C10H20MnO12 (#2)
functional: r²SCAN+U+rVV10
single-crystal elastic constant C11: 38.9 GPa
single-crystal elastic constant C12: 26.0 GPa
single-crystal elastic constant C13: 27.3 GPa
single-crystal elastic constant C22: 36.3 GPa
single-crystal elastic constant C23: 22.3 GPa
single-crystal elastic constant C33: 34.1 GPa

cubic TiSrO3 (#221), (111) biaxial strain, ε = -2.4%
functional: GW (G₀W₀@r²SCAN)
theoretical lowest direct band-gap energy E_dir: 3.737 eV
experimental value: unstrained TiSrO3 (cubic perovskite, Pm-3m): smallest direct gap = 3.75 eV

YSc2Al (Immm)
functional: r²SCAN
CIELAB lightness L*: 78
colour parameter a*: 1
b* value: 2
chroma C*: 2

SrTaO2N (Cc)
functional: r²SCAN+SOC
spin-splitting energy ΔE (VB): 0.00 meV
energy separation of the spin-split conduction bands: 24 meV
SOC-induced spin-splitting parameter α (conduction band): 0.37 eV Å